Calculated properties

compound; space group; theory; remark; total spin moment [μB per formula unit]
Ni2AlTe; No. 129; r²SCAN+rVV10; the magnetic order is undecided; 0.2
NaTi2N3; No. 139; DFT (r2SCAN); -; 0.00
Mn2OsSi; Pmmm; DFT-PBEsol; "doubtful; another spin order may be lower"; 2.02
thallium(I) fluoride; No. 225; DFT-PBE; -; 0.00
Al8O7Cl8; No. 35; rev-vdW-DF2; -; 0.00
Tl5Cd2F13; No. 139; DFT (r2SCAN); -; 0.00
KNaMo2F6; No. 139; r²SCAN+U; -; 0.00
CsXeF5; No. 62; r²SCAN+rVV10; -; 0.00
Sc2BiP; No. 194; r²SCAN+rVV10; -; 0.00
Cs4Fe3NiF12; No. 229; PBE+U; another spin order may be lower; 10.0
Pu4S3OF4; No. 121; DFT-PBEsol; another spin order may be lower; 20.00
AlCo2Ni; P4/mmm; r²SCAN-L; other calculations of this phase find no net moment; 2.95
Hf2CoCuGe2; No. 156; DFT (r2SCAN); -; 0.00
BaNb7O9; P4/mmm; DFT (r2SCAN); -; 0.00
Ir2Ga2Al; I4/mmm; DFT (r2SCAN); the magnetic order is undecided; 0.81
KBiZn2Te4; P-3m1; hybrid DFT (HSE06); -; 0.00
K2SrMn2F8; R-3m; DFT (r2SCAN); -; 0.00
Fe6NiIr; No. 65; DFT (r2SCAN); -; 18.94
TlGa4AsP4; No. 82; r²SCAN+rVV10; -; 0.00
Ba3Mo2O7; No. 139; hybrid DFT (HSE06); -; 0.00
Ca7MgZn2; I4/mmm; DFT (r2SCAN); -; 2.62
SrCa3Au; No. 221; DFT (r2SCAN); -; 0.04
Rb2Cu2GeS4; No. 21; rev-vdW-DF2; -; 0.00
Na2MnSnS4; No. 10; r²SCAN+rVV10; -; 0.00